First-principles data

We ran rVV10 on a 2D sheet of ordered Hf0.25Zr0.5Ti0.25S2 (Pm) (1 ML) and found that its cleavage energy Ecl is 0.4 J/m².
We ran rVV10 on a 2D sheet of ordered Hf0.5Zr0.5VS4 (C2/m) (2 monolayers) and found that its cleavage energy Ecl is 0.4 J/m².
We ran HSE06+D3 on a 2D sheet of ZnB2C8N8 (P-3m1) (2 monolayers) and found that its cleavage energy Ecl is 0.4 J/m².
When a 2D sheet of zirconium tin sulfide (ZrSnS4) (Pmc2_1) (1 ML) is calculated with PET-OMAD-S+D3(BJ) (machine-learned potential), the cleavage energy Ecl is 0.5 J/m².
When a 2D sheet of 1T-PdSe2 (4 monolayers) is calculated with r2SCAN+D3(BJ), the cleavage energy Ecl is 0.7 J/m².
We ran r2SCAN+D4 on a sheet of Sb2S2Te (R-3m) (1 layer) and found that its cleavage energy Ecl is 0.3 J/m².
When a sheet of PH4Br (P4/nmm) (1 layer) is calculated with HSE06+D3, the cleavage energy Ecl is 0.5 J/m².
We ran r2SCAN+D3(BJ) on a 2D sheet of HfTaSe2Te2 (Cm) (1 ML) and found that its cleavage energy Ecl is 0.4 J/m².
We ran DFT (LDA) on a 2D sheet of ScGeBiTe4 (R3m) (1 ML) and found that its cleavage energy Ecl is 0.3 J/m².
We ran DFT (LDA) on a 2D sheet of nickel tin selenide (Ni5SnSe2) (I4/mmm) (2 monolayers) and found that its cleavage energy Ecl is 0.3 J/m².
We ran rVV10 on a 2D sheet of In2SSeTe (Cm) (3 monolayers) and found that its cleavage energy Ecl is 0.3 J/m².
When a sheet of LaFI2 (P63/mmc) (4 layers) is calculated with BLYP+D3(BJ), the cleavage energy Ecl is 0.5 J/m².